| compound | symmetry | functional | remark | result |
|---|---|---|---|---|
| PbCdSSe | No. 156 | r²SCAN | - | unit cell volume (Z = 1) 100.1 Å³; volume per atom 25.02 Å³ |
| CaZnAl | P4/nmm | r²SCAN | - | conventional cell volume (6 atoms) 135.8 Å³; volume per atom 22.64 Å³ |
| HfWZn<sub>6</sub> | No. 123 | PET-OMat-S (machine-learned potential) | - | conventional cell volume 123.0 Å³; number of atoms in the cell 8 |
| BaZnSnWO6 | R3m | r²SCAN | - | volume of the unit cell (hexagonal axes, Z = 3) 411.6 Å³ |
| HfCuNiAl | No. 186 | HSE06 | - | unit cell volume 117.8 Å³; number of formula units Z 2 |
| Cu<sub>2</sub>ZnSnSeSTe<sub>2</sub> | No. 8 | HISS | - | cell volume (16 atoms) 398.3 Å³; volume per atom 24.90 Å³ |
| Zr<sub>2</sub>Cu<sub>3</sub>Ga | No. 166 | r²SCAN+D3(BJ)-ATM | - | unit cell volume (hexagonal axes) 277.0 Å³; number of formula units Z 3; volume per atom 15.39 Å³ |
| Pu<sub>2</sub>Cl<sub>3</sub>F | No. 12 | r²SCAN+rVV10 | - | unit-cell volume 591.1 Å³; number of atoms in the cell 24 |
| Hf2TiC3 | P-3m1 | PET-OMAD-S (machine-learned potential) | - | unit cell volume (6 atoms) 68.87 Å³ |
| PbGe<sub>3</sub>Se<sub>4</sub> | No. 6 | rVV10 | - | conventional cell volume (Z = 1) 218.8 Å³; volume per atom 27.35 Å³ |
| KNaNdTaO<sub>5</sub> | No. 129 | r²SCAN | - | unit-cell volume (18 atoms) 271.8 Å³ |
| CaYSeS | No. 99 | r²SCAN | - | volume of the unit cell 185.9 Å³; number of atoms in the cell 8 |
| TaCu<sub>3</sub>Al<sub>2</sub> | No. 123 | GGA-PBEsol | - | volume of the unit cell 79.96 Å³; number of atoms in the cell 6 |
| CoPtGa<sub>2</sub>O<sub>6</sub> | No. 166 | r²SCAN+U | - | unit cell volume (hexagonal axes) 1292 Å³; number of formula units Z 12 |
| KAgO | No. 63 | r²SCAN | - | cell volume V (12 atoms) 249.7 Å³ |
| Pd6AlSn2 | P-62m | SevenNet-0 (machine-learned potential) | doubtful: it relaxed to a cell whose proportions differ from the given one's by over 8% | volume of the conventional unit cell 148.2 Å³; number of atoms in the cell 9 |